When CaScAlSiO₆ in P2₁/c, #14 is calculated with r²SCAN, the vib. entropy (50 K) is 5 J/(mol K), the vib. entropy (100 K) is 28 J/(mol K), the vib. entropy (200 K) is 92 J/(mol K), the vib. entropy (298 K) is 152 J/(mol K), the vib. entropy (600 K) is 292 J/(mol K) and the vib. entropy (1000 K) is 410 J/(mol K). When RbK₂Zn₂F₇ in I4/mmm, #139 is calculated with r²SCAN, the vib. entropy (50 K) is 29 J/(mol K), the vib. entropy (100 K) is 108 J/(mol K), the vib. entropy (200 K) is 252 J/(mol K), the vib. entropy (298 K) is 356 J/(mol K), the vib. entropy (600 K) is 554 J/(mol K) and the vib. entropy (1000 K) is 706 J/(mol K). When orthorhombic yttrium tungstate (Y2W3O12) is calculated with r²SCAN, the vib. entropy (50 K) is 65 J/(mol K), the vib. entropy (100 K) is 156 J/(mol K), the vib. entropy (200 K) is 313 J/(mol K), the vib. entropy (298 K) is 430 J/(mol K), the vib. entropy (600 K) is 678 J/(mol K) and the vib. entropy (1000 K) is 882 J/(mol K). We ran r²SCAN on L10 MnPd and found that its vib. entropy (50 K) is 4.8 J/(mol K), its vib. entropy (100 K) is 20.2 J/(mol K), its vib. entropy (200 K) is 47.4 J/(mol K), its vib. entropy (298 K) is 65.8 J/(mol K), its vib. entropy (600 K) is 99.6 J/(mol K) and its vib. entropy (1000 K) is 124.8 J/(mol K). We ran r²SCAN on Co₂GeS₄ in Fd3̄m, #227 and found that its vib. entropy (50 K) is 11.2 J/(mol K), its vib. entropy (100 K) is 46.9 J/(mol K), its vib. entropy (200 K) is 124.6 J/(mol K), its vib. entropy (298 K) is 184.1 J/(mol K), its vib. entropy (600 K) is 299.6 J/(mol K) and its vib. entropy (1000 K) is 387.1 J/(mol K). When SrMn₂(P₂O₇)₂ in P1̄, #2 is calculated with r2SCAN+U, the vib. entropy (50 K) is 23 J/(mol K), the vib. entropy (100 K) is 86 J/(mol K), the vib. entropy (200 K) is 223 J/(mol K), the vib. entropy (298 K) is 342 J/(mol K), the vib. entropy (600 K) is 620 J/(mol K) and the vib. entropy (1000 K) is 861 J/(mol K). When LuAG (LuAG) (Lu3Al5O12) is calculated with r²SCAN, the vib. entropy (50 K) is 16 J/(mol K), the vib. entropy (100 K) is 64 J/(mol K), the vib. entropy (200 K) is 186 J/(mol K), the vib. entropy (298 K) is 308 J/(mol K), the vib. entropy (600 K) is 590 J/(mol K) and the vib. entropy (1000 K) is 828 J/(mol K). We ran r²SCAN on LiSr2NH2 in Pnma and found that its vib. entropy (50 K) is 12.0 J/(mol K), its vib. entropy (100 K) is 36.6 J/(mol K), its vib. entropy (200 K) is 84.0 J/(mol K), its vib. entropy (298 K) is 123.0 J/(mol K), its vib. entropy (600 K) is 209.4 J/(mol K) and its vib. entropy (1000 K) is 281.4 J/(mol K). We ran r²SCAN on CaBiCuS3 in P21/m and found that its vib. entropy (50 K) is 28.8 J/(mol K), its vib. entropy (100 K) is 79.8 J/(mol K), its vib. entropy (200 K) is 161.4 J/(mol K), its vib. entropy (298 K) is 216.6 J/(mol K), its vib. entropy (600 K) is 318.0 J/(mol K) and its vib. entropy (1000 K) is 393.6 J/(mol K). When Mn₃CrS₆ in R3̄, #148 is calculated with r²SCAN, the vib. entropy (50 K) is 20 J/(mol K), the vib. entropy (100 K) is 79 J/(mol K), the vib. entropy (200 K) is 198 J/(mol K), the vib. entropy (298 K) is 285 J/(mol K), the vib. entropy (600 K) is 451 J/(mol K) and the vib. entropy (1000 K) is 577 J/(mol K). When Ag3AsS4 in Pmn21 is calculated with r²SCAN, the vib. entropy (50 K) is 70.4 J/(mol K), the vib. entropy (100 K) is 140.0 J/(mol K), the vib. entropy (200 K) is 243.2 J/(mol K), the vib. entropy (298 K) is 314.4 J/(mol K), the vib. entropy (600 K) is 448.0 J/(mol K) and the vib. entropy (1000 K) is 548.8 J/(mol K). We ran r²SCAN on RuTa₂O₇F in Cmmm, #65 and found that its vib. entropy (50 K) is 11 J/(mol K), its vib. entropy (100 K) is 46 J/(mol K), its vib. entropy (200 K) is 130 J/(mol K), its vib. entropy (298 K) is 204 J/(mol K), its vib. entropy (600 K) is 365 J/(mol K) and its vib. entropy (1000 K) is 498 J/(mol K). We ran r²SCAN on Y3ONTe2 in Pnma and found that its vib. entropy (50 K) is 26.6 J/(mol K), its vib. entropy (100 K) is 78.4 J/(mol K), its vib. entropy (200 K) is 160.3 J/(mol K), its vib. entropy (298 K) is 218.4 J/(mol K), its vib. entropy (600 K) is 331.8 J/(mol K) and its vib. entropy (1000 K) is 419.3 J/(mol K). We ran r²SCAN on ZrPtSi in Pnma, #62 and found that its vib. entropy (50 K) is 7.5 J/(mol K), its vib. entropy (100 K) is 27.3 J/(mol K), its vib. entropy (200 K) is 62.7 J/(mol K), its vib. entropy (298 K) is 88.5 J/(mol K), its vib. entropy (600 K) is 138.0 J/(mol K) and its vib. entropy (1000 K) is 175.8 J/(mol K). When K₃ZnH₅ in I4/mcm, #140 is calculated with r²SCAN, the vib. entropy (50 K) is 27.9 J/(mol K), the vib. entropy (100 K) is 78.3 J/(mol K), the vib. entropy (200 K) is 151.2 J/(mol K), the vib. entropy (298 K) is 206.1 J/(mol K), the vib. entropy (600 K) is 324.9 J/(mol K) and the vib. entropy (1000 K) is 426.6 J/(mol K). When Mg₂SnS₄ in Pnma, #62 is calculated with r²SCAN, the vib. entropy (50 K) is 16.1 J/(mol K), the vib. entropy (100 K) is 57.4 J/(mol K), the vib. entropy (200 K) is 137.2 J/(mol K), the vib. entropy (298 K) is 196.7 J/(mol K), the vib. entropy (600 K) is 312.2 J/(mol K) and the vib. entropy (1000 K) is 399.7 J/(mol K).